* AuBO3 in P21/c: r²SCAN+rVV10 mean Bader charge on gold atoms 1.34 e, mean Bader charge on boron atoms 2.41 e, mean Bader charge on oxygen atoms -1.25 e
* In$_{2}$La$_{2}$OY$_{2}$ in I4/mmm, No. 139, on the lattice of La2Sc2In2O: DFT (PBEsol) average nearest-neighbour interatomic distance 2.675 angstrom, average of the 2 shortest interatomic distances from the Y site 2.248 angstrom
* 1L-PtS$_{2}$ contacted by graphite: r²SCAN+rVV10 with HSE06 band edges (remark: this method failed a lab check: a barrier's change between two contacts, against spectra) Φ$_{Bn}$ 0.456 eV, Φ$_{Bp}$ 2.19 eV
* aluminium phosphide (100) surface in P4$_{2}$/mnm, No. 136: DFT (r2SCAN) γ$_{surf}$ 0.71 J/m^2
* BY in R$\bar{3}$m, No. 166: r²SCAN+D4 interlayer sliding barrier 1.83 meV/Å^2, barrier height for layer gliding (at the higher-barrier gap where there are two) 1.83 meV/Å^2
* S$_{5}$Sn$_{4}$ (001) surface in I4/m, No. 87, 8.3 Å film: DFT (r2SCAN) γ$_{surf}$ 0.26 J/m^2
* YAgZn11 in C2/m: DFT (r2SCAN) ω$_{p}$ 5.55 eV, root-mean-square Fermi velocity 8.73 ×10⁵ m/s, ρ·λ 14.7 ×10⁻¹⁶ Ω m², minimum plasma energy ħω_p 5.00 eV, ω$_{p}$,max 6.46 eV, resistivity scaling figure of merit ρλ for the best axis 11.6 ×10⁻¹⁶ Ω m²
* Cr$_{2}$SbSe$_{6}$Tl$_{3}$ in C2/m, No. 12: r²SCAN+rVV10 local magnetic moment on Cr 2.98 Bohr magnetons
* Cl$_{4}$Gd$_{2}$S in C2/c, No. 15, at 300 K: DFT (r2SCAN) phonon frequency below which 50% of the heat is carried 36 cm⁻¹, phonon frequency below which 90% of the heat is carried 120 cm⁻¹
* Sm6Co2In in #71: DFT (r2SCAN) (remark: metallic, and in good metals electrons carry most of the heat) K/G 2.23, compressional wave velocity 3.12 km/s, transverse acoustic velocity 1.65 km/s, average acoustic velocity 1.85 km/s, Debye characteristic temperature 184 K, minimal lattice thermal conductivity (k$_{min}$) 0.40 W/m-K
* CaAuLi in Imm2: DFT (PBEsol) compression modulus 43 GPa
* hexagonal lithium cadmium borate, hole-type charge carriers: HSE06+SOC thermopower S with 1e+18 carriers/cm³ at 300 K 582 μV/K, thermopower S with 1e+19 carriers/cm³ at 300 K 384 μV/K, thermopower S with 1e+20 carriers/cm³ at 300 K 196 μV/K, thermopower S with 1e+21 carriers/cm³ at 300 K 55 μV/K